DFT results

luzonite Cu₃AsS₄, Se-for-As substitution, 1 in 4 by r²SCAN => mean density of states in a window of roughly ±0.4 eV centred on EF 0.279 states/eV per atom
PbTi₂KO₆ in C2/c by mBEEF => mean density of states in a window of roughly ±0.4 eV centred on EF 0.193 states/eV per atom
Zn₁₂Mn in Im3̄, on the lattice of MnAl12 by GGA-PBEsol => mean density of states in a window of roughly ±0.4 eV centred on EF 0.423 states/eV per atom, spin polarization near the Fermi level -12.02 %, maximum local spin moment 2.991 μ_B
MoW₂Ge₃Si₃ in Cm by r²SCAN => mean density of states in a window of roughly ±0.4 eV centred on EF 0.147 states/eV per atom
GaRu₂Mn in R3̄m by r²SCAN => mean density of states in a window of roughly ±0.4 eV centred on EF 0.529 states/eV per atom, maximum local spin moment 3.080 μ_B
AlIn₅N₄P₂ in P3m1, -1% uniaxial strain along [11-20] by AM05 => mean density of states in a window of roughly ±0.4 eV centred on EF 0.093 states/eV per atom
RuAgYbSi₂ in F222 by r²SCAN-L => mean density of states in a window of roughly ±0.4 eV centred on EF 0.564 states/eV per atom, E_mix (ref. YbRu₂Si₂ and YbAg₂Si₂, both I4/mmm) 131.9 meV atom⁻¹
Pb₃Si₁₃ in R3m by HSE => mean density of states in a window of roughly ±0.4 eV centred on EF 0.086 states/eV per atom
BaAg3Sn in I4mm, Cd substituting for Ag (5-fold site), 1 in 15 by GGA-PBEsol (remark: doubtful: the average over energy may be far from the value at the Fermi level itself, and can even change the other way) => mean density of states in a window of roughly ±0.4 eV centred on EF 0.424 states/eV per atom
Sc4Ru3In in P4/mmm, neutral In vacancy, 32-atom cell by r²SCAN+rVV10 => mean density of states in a window of roughly ±0.4 eV centred on EF 0.541 states/eV per atom
VTi₃C₂P₂ in P3m1, neutral vanadium-on-Ti antisite defect (site 3 of 3), 32-atom cell by r²SCAN => mean density of states in a window of roughly ±0.4 eV centred on EF 0.418 states/eV per atom
Ni₆Fe₆CoMn₃ in I4mm, -1.5% uniaxial strain along [001] by HSE => mean density of states in a window of roughly ±0.4 eV centred on EF 0.285 states/eV per atom, spin polarization near the Fermi level -35.65 %, maximum local spin moment 3.783 μ_B
Sc3Zn4Si4 in Immm, -3.6% uniaxial strain along [010] by r²SCAN => mean density of states in a window of roughly ±0.4 eV centred on EF 0.405 states/eV per atom, total energy per atom referenced to zero strain 9.005 meV atom⁻¹, uniaxial stress σ (positive in tension) -4.817 GPa
In₂Ba₄O in I4₁/amd, Bi-for-In substitution, 1 in 8 by r²SCAN => mean density of states in a window of roughly ±0.4 eV centred on EF 0.371 states/eV per atom
Sn₂Pd₇CuAu₂ in Cm by SCAN+rVV10 => mean density of states in a window of roughly ±0.4 eV centred on EF 0.411 states/eV per atom
MoNbSeTe₃ in P6̄m2, -1.5% uniaxial strain along [1-100] by LAK => mean density of states in a window of roughly ±0.4 eV centred on EF 0.542 states/eV per atom
Ni₃CoZr₂Si₄ in P4̄m2, neutral vacancy on the Ni sublattice (4-fold site), 40-atom cell by r²SCAN => mean density of states in a window of roughly ±0.4 eV centred on EF 0.387 states/eV per atom, spin polarization near the Fermi level 2.77 %, M_tot per cell 2.804 μ_B, maximum local spin moment 0.673 μ_B
4Hc-TaSe₂ in P6₃mc, +6.75% shear strain between [11-20] and [0001] by rev-vdW-DF2 => mean density of states in a window of roughly ±0.4 eV centred on EF 0.680 states/eV per atom, total energy per atom referenced to zero strain 3.145 meV atom⁻¹, τ -0.011 GPa
NiIrMo₂Si₂ in F4̄3m, at 8 GPa by TPSS => mean density of states in a window of roughly ±0.4 eV centred on EF 0.906 states/eV per atom
AlAu₂Ca in R3̄m, Mg-for-Ca substitution, 1 in 8 by HSE => mean density of states in a window of roughly ±0.4 eV centred on EF 0.365 states/eV per atom
Sr2Rh4InAs3 in C222, Ru substituting for Rh (site 2 of 3), 1 in 12 by r²SCAN => mean density of states in a window of roughly ±0.4 eV centred on EF 0.534 states/eV per atom
VMoMnFeAl in R3m by DFT-LDA => mean density of states in a window of roughly ±0.4 eV centred on EF 0.684 states/eV per atom
Al₅Ni₂Pt₂Ru in P4mm, Sn-for-Al substitution (site 2 of 5), 10% Sn by GGA-PBEsol => mean density of states in a window of roughly ±0.4 eV centred on EF 0.393 states/eV per atom
RuHf₂Si₂ in C2/m, neutral vacancy on the Ru sublattice, 30-atom cell by SOGGA => mean density of states in a window of roughly ±0.4 eV centred on EF 0.506 states/eV per atom